DFT results

Q: What does r2SCAN+rVV10 give for F-43m indium arsenide (110) grown on Pnma magnesium tetraboride (101), fit 2?
A: The W_sep is 1.39 J/m2, the closest atomic contact across the interface is 2.08 angstrom and the interface dipole potential is 1.49 eV.

Q: What does r²SCAN give for HgZnF4 (space group Cmc2_1)?
A: The ΔE_f is -2.02 eV atom⁻¹.